Computed values

According to PBEsol, CdB₂O₄ (cadmium metaborate) (space group I4/m, No. 87) has an elastic-constant Debye temperature TD of 462.6 K. According to PBEsol, Al₆P₂AsSb₃ (space group P3m1, No. 156) has an elastic-constant Debye temperature TD of 339.9 K. According to PBEsol, PbSbAsO₆ (space group P312, No. 149) has an elastic-constant Debye temperature TD of 381.0 K. At the MACE-MPA-0 (machine-learned potential) level, Cd₃SbCl₃ (space group Pm, No. 6) shows an elastic-constant Debye temperature TD of 112.1 K. At the HSE06 level, BaRh₂As (space group R-3m, No. 166) shows an elastic-constant Debye temperature TD of 210.8 K. According to PBEsol, Ta₂NbCN₂ (space group Ama2, No. 40) has an elastic-constant Debye temperature TD of 557.5 K. According to PBEsol, PbMg2H6 (space group P4/mmm) has an elastic-constant Debye temperature TD of 325.4 K. According to r²SCAN, PtPd₂Cu (space group P4/mmm, No. 123) has an elastic-constant Debye temperature TD of 282.9 K. According to r²SCAN, AuAg₄In (space group Cmmm, No. 65) has an elastic-constant Debye temperature TD of 197.2 K. At the PBEsol level, Cd4ZnS4Te (space group Imm2) shows an elastic-constant Debye temperature TD of 212.8 K. According to PBEsol, Cu₂CoCrO₄ (space group C2/m, No. 12) has an elastic-constant Debye temperature TD of 495.0 K. At the r²SCAN level, ordered BeS₀.₅Se₀.₅ (space group I-42d, No. 122) shows an elastic-constant Debye temperature TD of 563.0 K. At the PET-MAD-S 1.6 (machine-learned potential) level, ordered Hf₀.₅Zr₀.₅RuN₂ (space group P2/m, No. 10) shows an elastic-constant Debye temperature TD of 580.0 K. At the PBEsol level, KTiO₃ (space group C2/m, No. 12) shows an elastic-constant Debye temperature TD of 543.8 K.